Calculated properties

compound  symmetry  case  method  remark  result
MgCrO₄  Cmcm  -  r²SCAN  -  largest ωLO among the polar modes 1053 cm⁻¹
BaZn(BO₃)F  P-6  vacant B site, growth conditions giving the lowest defect formation energy  r²SCAN with HSE06 band edges  further charges may be stable  defect formation energy of the +3 charge state for EF at the valence band edge 1.09 eV; defect formation energy of the +2 charge state for EF at the valence band edge 0.81 eV; defect formation energy of the +1 charge state for EF at the valence band edge 1.90 eV; defect formation energy of the 0 charge state for EF at the valence band edge 4.65 eV; defect formation energy of the -1 charge state for EF at the valence band edge 7.45 eV; defect formation energy of the -2 charge state for EF at the valence band edge 10.76 eV
Sr₂MgPt₃Zn₄  P-4m2  -  r²SCAN  -  CIELAB lightness 84; a* coordinate in CIELAB color space 0.00; CIE b* 10; CIELAB chroma C* 10
orthorhombic Sb2Se3  Pnma  O on Se's site, site 4c at 0.21 0.25 0.31, in the growth that favours it most  r²SCAN+rVV10 with HSE06 band edges  further charges may be stable  defect formation energy of the +2 charge state for EF at the valence band edge 1.13 eV; defect formation energy of the 0 charge state for EF at the valence band edge 0.71 eV; defect formation energy of the -2 charge state for EF at the valence band edge 3.28 eV